DFT results

We ran r²SCAN shifted to the HSE06 gap + spin-orbit coupling on C12H19BiCl2N2 (P-1) and found that its refractive index n at 3° from [100] (λ = 589 nm) is 1.77, its refractive index n at 38° from [010] (λ = 589 nm) is 1.83 and its index of refraction at 589 nm for light polarized 22° from the c-axis is 1.89.
When Ge3SCl4 (Cc) is calculated with r²SCAN+rVV10 shifted to the HSE06 gap, the RI at 589 nm (along c) is 2.18, the index of refraction for 589 nm light polarized perpendicular to the bc-plane is 2.34 and the refractive index at 589 nm for light polarized along b is 2.42.
When C6H7Br2N (P21/c) is calculated with r²SCAN+rVV10 shifted to the HSE06 gap, the index of refraction at 589 nm for light polarized 3° from the c-axis is 1.79, the refractive index at 589 nm for light polarized along b is 1.93 and the refractive index at 589 nm nearly normal to the bc plane is 1.98.
We ran r²SCAN shifted to the HSE06 gap on Er2B2O5Cl2 (Pbam) and found that its na(589 nm) is 1.66, its refractive index at 589 nm for light polarized along b is 1.65 and its RI at 589 nm (along c) is 1.69.
In experiments on SrAl12O19 (P63/mmc), the refractive index is 1.702 (at 589 nm, in the basal plane) and the refractive index is 1.694 (at 589 nm, along c). We ran r²SCAN shifted to the HSE06 gap on strontium hexaaluminate (P63/mmc) and found that its refractive index for 589 nm light polarised normal to the c axis is 1.73 and its RI at 589 nm (along c) is 1.72.
When C3H5N4NaO6 (P21/c) is calculated with r²SCAN+rVV10 shifted to the HSE06 gap, the refractive index n at 29° from [100] (λ = 589 nm) is 1.46, the refractive index at 589 nm for light polarized along b is 1.76 and the index of refraction at 589 nm for light polarized 33° from the c-axis is 1.81.
When PbFr2F4 (I4/mmm) is calculated with r²SCAN shifted to the HSE06 gap, the refractive index for 589 nm light polarised normal to the c axis is 1.69 and the RI at 589 nm (along c) is 1.68.
When C16H20Mo6N6O22Zn (P-1) is calculated with r²SCAN+rVV10 shifted to the HSE06 gap, the refractive index n at 35° from [100] (λ = 589 nm) is 1.93, the refractive index n at 50° from [010] (λ = 589 nm) is 2.14 and the index of refraction at 589 nm for light polarized 26° from the c-axis is 2.24.
We ran r²SCAN+rVV10 shifted to the HSE06 gap on RbCs2BAs2 (C2/c) and found that its index of refraction at 589 nm for light polarized 52° from the c-axis is 2.16, its refractive index at 589 nm for light polarized along b is 2.16 and its refractive index n at 31° from [100] (λ = 589 nm) is 3.26.
We ran r²SCAN+rVV10 shifted to the HSE06 gap on NaCd2AlSe4 (I-42m) and found that its refractive index for 589 nm light polarised normal to the c axis is 2.46 and its RI at 589 nm (along c) is 2.45.
When Sr3LaMnCrO8 (Amm2) is calculated with r²SCAN+U shifted to the HSE06 gap, the na(589 nm) is 2.15, the refractive index at 589 nm for light polarized along b is 2.15 and the RI at 589 nm (along c) is 2.18.
We ran r²SCAN+rVV10 shifted to the HSE06 gap on scandium(III) selenide (R-3m) and found that its refractive index for 589 nm light polarised normal to the c axis is 3.20 and its RI at 589 nm (along c) is 2.86.
When C9H11NO4S (P21) is calculated with r²SCAN+rVV10 shifted to the HSE06 gap, the refractive index at 589 nm for light polarized along b is 1.68, the refractive index n at 33° from [100] (λ = 589 nm) is 1.69 and the index of refraction at 589 nm for light polarized 22° from the c-axis is 1.80.
When SnHg2F6 (P-1) is calculated with r²SCAN+rVV10 shifted to the HSE06 gap, the index of refraction at 589 nm for light polarized 23° from the c-axis is 1.73, the refractive index n at 37° from [100] (λ = 589 nm) is 1.77 and the refractive index n at 28° from [010] (λ = 589 nm) is 2.09.
When Rb5NbS4Cl2 (Amm2) is calculated with r²SCAN+rVV10 shifted to the HSE06 gap, the na(589 nm) is 1.91, the refractive index at 589 nm for light polarized along b is 1.91 and the RI at 589 nm (along c) is 1.92.
We ran r²SCAN+rVV10 shifted to the HSE06 gap on CoVS3 (P21/m) and found that its refractive index at 589 nm for light polarized along b is 4.28, its refractive index at 589 nm nearly normal to the bc plane is 4.05 and its index of refraction at 589 nm for light polarized 4° from the c-axis is 4.95.
When EuCaRb2Sb2 (P-4m2) is calculated with r²SCAN+rVV10 shifted to the HSE06 gap, the refractive index for 589 nm light polarised normal to the c axis is 2.65 and the RI at 589 nm (along c) is 2.54.
When Ag3K2CsSb2 (R-3m) is calculated with r²SCAN+rVV10 shifted to the HSE06 gap, the refractive index for 589 nm light polarised normal to the c axis is 3.74 and the RI at 589 nm (along c) is 3.93.
When C5H12N2O3 (P2/c) is calculated with r²SCAN+rVV10 shifted to the HSE06 gap, the index of refraction at 589 nm for light polarized 39° from the c-axis is 1.53, the refractive index n at 32° from [100] (λ = 589 nm) is 1.58 and the refractive index at 589 nm for light polarized along b is 1.61.
When Hg2PbS2I2 (P4/mbm) is calculated with r²SCAN+rVV10 shifted to the HSE06 gap, the refractive index for 589 nm light polarised normal to the c axis is 2.97 and the RI at 589 nm (along c) is 2.89.
We ran r²SCAN shifted to the HSE06 gap on RhSr2H5 (I4mm) and found that its refractive index for 589 nm light polarised normal to the c axis is 1.92 and its RI at 589 nm (along c) is 2.28.
When TaMn2Ba3O9 (C2/m) is calculated with r²SCAN+U shifted to the HSE06 gap, the index of refraction at 589 nm for light polarized 43° from the c-axis is 3.12, the refractive index at 589 nm for light polarized along b is 2.61 and the refractive index n at 45° from [100] (λ = 589 nm) is 2.72.
As measured, Ca2(SO4)2·H2O (C2) has a refractive index of 1.55 (bassanite, at 589 nm, in the basal plane). When Ca2(SO4)2·H2O (C2) is calculated with r²SCAN shifted to the HSE06 gap, the refractive index at 589 nm for light polarized along b is 1.60, the index of refraction at 589 nm for light polarized 4° from the c-axis is 1.60 and the refractive index at 589 nm nearly normal to the bc plane is 1.62.
When Al4CdS7 (Pmn21) is calculated with r²SCAN+rVV10 shifted to the HSE06 gap, the na(589 nm) is 2.18, the refractive index at 589 nm for light polarized along b is 2.13 and the RI at 589 nm (along c) is 2.08.